{"formula": "interface between crystalline W3TiN4 and amorphous zirconia", "xc": "r2SCAN with HSE06 band edges", "remark": "a learned potential made the glass; doubtful", "p-SBH [eV]": 4.193}
{"formula": "amorphous Ge2Sm2O7 on GaN", "xc": "r2SCAN with hybrid band edges", "remark": "a learned potential made the glass; 4f levels left out", "band offset VBM(semiconductor) − VBM(insulator) [eV]": 1.03}
{"formula": "interface between Fe3W and amorphous alumina", "xc": "r2SCAN with HSE06 band edges", "remark": "a learned potential made the glass; doubtful", "p-SBH [eV]": 4.03}
{"formula": "interface between crystalline IrTi and amorphous alumina, interfacial oxygen 2 nm⁻²", "xc": "r2SCAN with HSE06 band edges", "remark": "a learned potential made the glass; doubtful", "p-SBH [eV]": 4.07}
{"formula": "AlV on amorphous ZrO2", "xc": "r2SCAN with HSE06 band edges", "remark": "a learned potential made the glass; doubtful", "p-SBH [eV]": 4.081}
{"formula": "interface between crystalline AgTc and amorphous hafnium oxide", "xc": "r2SCAN with HSE06 band edges", "remark": "a learned potential made the glass; doubtful", "p-SBH [eV]": 3.778}
{"formula": "amorphous Ca0.9Si0.1O1.1 on 4H-SiC", "xc": "r2SCAN with hybrid band edges", "remark": "a learned potential made the glass", "band offset VBM(semiconductor) − VBM(insulator) [eV]": 2.705}
{"formula": "amorphous Sr0.8Ca0.2O on 4H-SiC", "xc": "r2SCAN with hybrid band edges", "remark": "a learned potential made the glass", "band offset VBM(semiconductor) − VBM(insulator) [eV]": 1.608}
{"formula": "interface between largely disordered Zr3Tl and amorphous hafnium oxide, interfacial oxygen 7 nm⁻²", "xc": "r2SCAN with HSE06 band edges", "remark": "a learned potential made the glass; doubtful", "p-SBH [eV]": 4.384}
{"formula": "interface between La3Ni and amorphous zirconia", "xc": "r2SCAN with HSE06 band edges", "remark": "a learned potential made the glass; doubtful", "p-SBH [eV]": 4.34}
{"formula": "amorphous Ca0.6Er0.4O1.03N0.11 on 4H-SiC", "xc": "r2SCAN with hybrid band edges", "remark": "a learned potential made the glass; 4f levels left out", "band offset VBM(semiconductor) − VBM(insulator) [eV]": 1.16}
{"formula": "interface between crystalline nickel and amorphous hafnium oxide, interfacial oxygen 2 nm⁻²", "xc": "r2SCAN with HSE06 band edges", "remark": "a learned potential made the glass; doubtful", "p-SBH [eV]": 3.027}